{"formula": "trigonal RbCuGeF6", "sg": "P312, trigonal", "xc": "PBEsol+D3(BJ)", "unit cell volume (Z = 1) [Å³]": 147.2, "volume per atom [Å³]": 16.36}
{"formula": "LaCdSn2", "sg": "P4/mmm", "xc": "r²SCAN", "cell volume V [Å³]": 108.1, "number of formula units Z": 1}
{"formula": "Rb2LiInP2", "sg": "Ibam", "xc": "r2SCAN+rVV10", "cell volume V (24 atoms) [Å³]": 638.6, "volume per atom [Å³]": 26.61}
{"formula": "hexagonal LaSi2", "sg": "P6/mmm, hexagonal", "xc": "PW91", "unit cell volume [Å³]": 65.32, "number of atoms in the cell": 3, "volume per atom [Å³]": 21.77}
{"formula": "orthorhombic CsSr2GaO4", "sg": "Cmcm, orthorhombic", "xc": "r²SCAN", "unit cell volume (Z = 4) [Å³]": 571.5}
{"formula": "tetragonal LiAgZnBr4", "sg": "I-4, tetragonal", "xc": "SevenNet-l3i5 (machine-learned potential)", "cell volume V [Å³]": 422.7, "number of atoms in the cell": 14, "volume per atom [Å³]": 30.20}
{"formula": "TaRhAuMn", "sg": "I-4m2", "xc": "HSE", "volume of the unit cell (Z = 2) [Å³]": 125.2, "volume per atom [Å³]": 15.65}
{"formula": "cubic SrCaSi", "sg": "F-43m, cubic", "xc": "HSE", "unit-cell volume (12 atoms) [Å³]": 406.3, "volume per atom [Å³]": 33.86}
{"formula": "tetragonal Sr2HfNbO6", "sg": "P4/mmm, tetragonal", "xc": "GGA-PBE", "unit cell volume [Å³]": 138.5, "number of atoms in the cell": 10}
{"formula": "Ba2ZrTiO6", "sg": "P4/mmm", "xc": "GGA-PBEsol", "volume of the unit cell [Å³]": 137.2, "number of formula units Z": 1}
{"formula": "orthorhombic AgScUSe4", "sg": "Imma, orthorhombic", "xc": "r2SCAN+rVV10", "conventional cell volume [Å³]": 747.3, "number of formula units Z": 4}
{"formula": "cubic TiMnCoGe", "sg": "F-43m, cubic", "xc": "r2SCAN+rVV10", "unit cell volume (16 atoms) [Å³]": 190.9, "volume per atom [Å³]": 11.93}
{"formula": "LiZnVF6", "sg": "P42nm", "xc": "PBE+U", "unit cell volume (Z = 2) [Å³]": 210.6}
{"formula": "tetragonal WMoSe6", "sg": "P4mm, tetragonal", "xc": "WC", "volume of the unit cell (8 atoms) [Å³]": 264.0}
{"formula": "rhombohedral Cd3Zn2Se3Te2", "sg": "R3m, rhombohedral", "xc": "GGA-PBEsol", "volume of the unit cell (hexagonal axes, 30 atoms) [Å³]": 675.5}
{"formula": "cubic CrNb", "sg": "Pm-3m, cubic", "xc": "mBEEF", "conventional cell volume [Å³]": 28.71, "number of atoms in the cell": 2, "volume per atom [Å³]": 14.36}
{"formula": "hexagonal Ba3BiBO3", "sg": "P6_3/mmc, hexagonal", "xc": "r2SCAN+rVV10", "unit cell volume [Å³]": 397.9, "number of formula units Z": 2, "volume per atom [Å³]": 24.87}
{"formula": "tetragonal Li2BaAg2S3", "sg": "P-4m2, tetragonal", "xc": "HSE", "volume of the conventional unit cell [Å³]": 162.2, "number of atoms in the cell": 8, "volume per atom [Å³]": 20.27}
{"formula": "orthorhombic PbCdSe2", "sg": "Pmc2_1, orthorhombic", "xc": "r²SCAN", "unit cell volume [Å³]": 264.6, "number of formula units Z": 2}
{"formula": "triclinic LiBr2", "sg": "P-1, triclinic", "xc": "SevenNet-l3i5 (machine-learned potential)", "unit cell volume [Å³]": 174.5, "number of atoms in the cell": 6}
{"formula": "monoclinic Ni4Hg3Si3", "sg": "Pm, monoclinic", "xc": "SevenNet-0 (machine-learned potential)", "remark": "doubtful: it relaxed to a cell whose proportions differ from the given one's by over 8%", "unit cell volume [Å³]": 160.0, "number of formula units Z": 1}
{"formula": "LaYN2", "sg": "P4/mmm", "xc": "PET-MAD-S 1.6 (machine-learned potential)", "unit-cell volume [Å³]": 65.93, "number of formula units Z": 1, "volume per atom [Å³]": 16.48}
{"formula": "orthorhombic BaGa2Se4", "sg": "Cccm, orthorhombic", "xc": "GGA-PBEsol", "unit cell volume [Å³]": 787.1, "number of formula units Z": 4, "volume per atom [Å³]": 28.11}
{"formula": "cubic AuRhCuZn", "sg": "F-43m, cubic", "xc": "r²SCAN", "unit cell volume (16 atoms) [Å³]": 221.1, "volume per atom [Å³]": 13.82}
{"formula": "Tm6Ni16Si7", "sg": "Fm-3m", "xc": "r²SCAN", "volume of the unit cell [Å³]": 1552, "number of formula units Z": 4, "volume per atom [Å³]": 13.38}
{"formula": "monoclinic CuNiCr2O8", "sg": "C2/m, monoclinic", "xc": "r2SCAN+U", "cell volume [Å³]": 282.2, "number of formula units Z": 2}
{"formula": "rhombohedral In7As2P5", "sg": "R3m, rhombohedral", "xc": "PET-MAD-S 1.6 (machine-learned potential)", "volume of the unit cell (hexagonal axes, Z = 3) [Å³]": 1112}
{"formula": "tetragonal NbP", "sg": "I4_1md, tetragonal", "xc": "LDA", "conventional cell volume (8 atoms) [Å³]": 123.0}
{"formula": "orthorhombic YNiZn", "sg": "Pnma, orthorhombic", "xc": "r²SCAN", "cell volume V (Z = 4) [Å³]": 210.6, "volume per atom [Å³]": 17.55}
{"formula": "trigonal Hf2TiN3", "sg": "P-3m1, trigonal", "xc": "r²SCAN", "volume of the conventional unit cell (Z = 1) [Å³]": 65.64}
{"formula": "Cr3Ga", "sg": "Pm-3n", "xc": "GGA-PBEsol", "cell volume V [Å³]": 93.20, "number of formula units Z": 2}
{"formula": "tetragonal MnAg2AuS4", "sg": "I-42m, tetragonal", "xc": "HSE", "cell volume (Z = 2) [Å³]": 355.6}